Calculated properties

We ran DFT-r2SCAN on Ga2MoHf (#62) and found that its unscreened Drude plasma frequency ħω_p is 2.81 eV, its lowest of the three principal unscreened plasma energies is 2.18 eV, its lowest plasmon frequency is 17.90 eV, its total solar absorptance of an opaque surface is 46 %, its visible light transmittance of a 10 nm film is 22 % and its energy width ΔE of the hyperbolic window is 0.00 eV. We ran r2SCAN with HSE06 band edges on Bi-site Pb (PbBi) in Bi14O36Se5 (#5) (site 4c at 0.24 0 0.82, in equilibrium with the phases into which the crystal would decompose) (remark: further charges may be stable) and found that its formation energy at the VBM for charge state -1 is 2.34 eV. When Pt2Rh2Y5 (#64) is calculated with DFT-r2SCAN, the lightness (L*) is 76, the CIELAB a* is 4, the CIELAB yellow-blue coordinate b* is -1 and the CIELAB chroma C* is 4. We ran DFT-r2SCAN on zeta-Mn2N (Pbcn) and found that its net spin moment is 0.00 μB/atom. When the Al vacancy (VAl) in olivine-type magnesium thioaluminate (site 4a at 0 0 0, in the growth that favours it most) is calculated with r2SCAN with HSE06 band edges, the formation energy (E_F = E_g/2) is 2.11 eV. When positive charge carriers (holes) in Nb2Ba4TeO12 (#160) is calculated with r2SCAN with spin–orbit coupling (remark: The holes are so heavy that they may hop rather than move in bands, which the calculation assumes), the Seebeck coefficient at 900 K and a carrier concentration of 1e+18 cm⁻³ is 843 μV K⁻¹, the Seebeck coefficient at 900 K and a carrier concentration of 1e+19 cm⁻³ is 645 μV K⁻¹, the Seebeck coefficient at 900 K and a carrier concentration of 1e+20 cm⁻³ is 446 μV K⁻¹ and the Seebeck coefficient at 900 K and a carrier concentration of 1e+21 cm⁻³ is 244 μV K⁻¹. We ran DFT-r2SCAN on InMgRbF4 (#107) and found that its formation energy is -2.99 eV per atom. We ran r2SCAN+rVV10 on ordered CaTe0.75Se0.25 (#65) and found that its band gap pressure coefficient is -64.0 meV/GPa, its computed V(dE_g/dV) is 2.82 eV, its computed direct band gap deformation potential ∂E_g,dir/∂ln V is 2.82 eV and its hydrostatic bulk modulus is 44.1 GPa. When SnNbF6 (P21/c) is calculated with r2SCAN+rVV10, the atomic volume is 14.3 Å³ per atom. In experiments on LiNbO3 (R3c), the refractive index is 2.286 (trigonal, at 633 nm) and the size of the birefringence is 0.09 (single crystal, at 589 nm). When rhombohedral lithium metaniobate (#161) is calculated with HSEsol (remark: of the electrons alone, at long wavelengths), the real part of the refractive index is 2.15 and the birefringence δ is 0.0511. We ran DFT-r2SCAN on La2MgIr4Ga3 (P-4m2) and found that its main component V_zz of the EFG tensor at La is -2.09 ×10²¹ V/m², its η_Q(La) is 0.27, its magnitude of C_Q(La) is 10.4 MHz, its frequency of the uppermost La NQR line is 2.22 MHz, its main component V_zz of the EFG tensor at Mg is 0.24 ×10²¹ V/m² and its η_Q(Mg) is 0.00. We ran DFT-HSE06 on MnCu2O5 (#2) and found that its electronic part of the relative permittivity (ε_el) is 8.84, its real part of the refractive index is 2.97, its birefringence δ is 0.914, its reflectance in the transparent region below the gap is 0.247 and its electronic polarizability is 17.0 Å³ per formula unit.